r²SCAN predicts that Ho3Ir2Pt (P-3m1) (remark: 4f moments left out) has a net moment per formula unit of 0.00 μB.
r2SCAN+rVV10 gives Dy3Se2 (R-3m) (remark: 4f moments left out) a net moment per formula unit of 0.98 μB.
r²SCAN gives Sc4CuGa3 (R-3m) a net moment per formula unit of 0.00 μB.
r²SCAN gives Ba3Sc2HfO9 (P-3m1) a net moment per formula unit of 2.00 μB.
r²SCAN predicts that SrY2H6 (P-3m1) has a net moment per formula unit of 0.00 μB.
r²SCAN predicts that MgHfO3 (R3c) has a net moment per formula unit of 0.00 μB.
r²SCAN gives Co3B2 (P-1) a net moment per formula unit of 2.78 μB.
r2SCAN+rVV10 gives Tl5Se2I (I4/mcm) a net moment per formula unit of 0.00 μB.
r²SCAN gives Sr5Ti5O13 (P4/m) (remark: the magnetic order is undecided) a net moment per formula unit of 4.00 μB.
GGA-PBEsol gives Fe6ZnGe (P4/mmm) (remark: another spin order may be lower) a net moment per formula unit of 13.77 μB.
r²SCAN predicts that Sc3TiCo8 (R3m) has a net moment per formula unit of 7.9 μB.
r²SCAN gives Zn3Ti2N4 (P-4m2) a net moment per formula unit of 0.00 μB.
HSE predicts that GdPtBi (F-43m) (remark: other calculations of this phase find no net moment) has a net moment per formula unit of 7.06 μB.
HSE predicts that Na2AgAlP2 (Ibam) has a net moment per formula unit of 0.00 μB.
r2SCAN+rVV10 predicts that Li2BaP2 (I4/mmm) has a net moment per formula unit of 0.00 μB.
rev-vdW-DF2 predicts that MoCo2 (Fd-3m) (remark: another spin order may be lower) has a net moment per formula unit of 1.05 μB.